rhombohedral CoAl<sub>3</sub>O<sub>6</sub> [R3], native oxygen interstitial (O<sub>i</sub>) by r2SCAN+U => binding energy E<sub>b</sub> of one inserted O atom -3.60 eV, relaxation volume of one O interstitial 7.9 Å3, net cell magnetic moment change ΔM for one added O atom 0.00 Bohr magnetons, absolute value of the volume change upon addition of a single oxygen atom 7.93 Å3